Computed values

r2SCAN+U gives a random alloy of Y0.125Gd0.875TiO3 [Pnma, no. 62] a formation enthalpy of -3.55 eV/atom.